Within r²SCAN+U, Ba4YFe3O12 [P-1] is found to have an electron effective mass m_e* along the a direction of 0.85 m_e and an electron mass parallel to the c-axis of 3.6 m_e. KSbCl4 [C2/c] was studied in r²SCAN+rVV10, where its electron mass parallel to the c-axis equals 1.0 m_e, its m_e* along b equals 2.6 m_e and its electron effective mass m* parallel to the reciprocal axis a* equals 2.8 m_e.